Simulation summary

We ran DFT-r2SCAN on BiNiReO6 (space group P21) and found that its unit cell volume (18 atoms) is 265.5 Å³.
We ran DFT-r2SCAN on Li$_{2}$YIn (space group Fm$\bar{3}$m, No. 225) and found that its cell volume is 320.2 Å³, its number of formula units Z is 4 and its volume per atom is 20.01 Å³.